First-principles data

compound & symmetry & theory & elastic modulus c11 [GPa] & elastic modulus c12 [GPa] & elastic modulus c13 [GPa] & elastic modulus c22 [GPa] & elastic modulus c23 [GPa] & elastic modulus c33 [GPa] \\
\hline
monoclinic MnV2Te6 & C2/m, monoclinic & r²SCAN+rVV10 & 43.9 & 27.2 & 23.0 & 77.7 & 17.8 & 73.2 \\